Simulation summary

## AlInSi4Y4 (P4/m, tetragonal), (210)-oriented surface
r²SCAN results
vacuum work function: 4.16 eV

## SSc2Te (R3m, rhombohedral), (0001)-oriented surface, terminated by half a layer of Te over Sc
r²SCAN results
vacuum work function: 4.58 eV

## Mo8P5 (Pm, monoclinic), (100)-oriented surface, terminated by P over Mo
r²SCAN results
vacuum work function: 4.48 eV

## CInLa3 (Pm-3m, cubic), (100)-oriented surface, terminated by LaIn over La2C
r²SCAN results
vacuum work function: 2.88 eV

## PtSe7Ta2 (C2/m, monoclinic), (401)-oriented surface, terminated by half a layer of Se over half a layer of Se, Se, half a layer of Se, half a layer of Se and Ta4Pt2
r²SCAN+rVV10 results
vacuum work function: 5.33 eV

## Hf2N3NbZr (R3m, rhombohedral), (11-20)-oriented surface, 7.9 Å film
r²SCAN+rVV10+SOC results
vacuum work function: 3.48 eV

## YbCd (Pm-3m), (100) surface, ending in Yb over Cd
r²SCAN results
vacuum work function: 3.03 eV

## LaMo6Te8 (R-3, rhombohedral), (11-20)-oriented surface
r²SCAN results
vacuum work function: 5.01 eV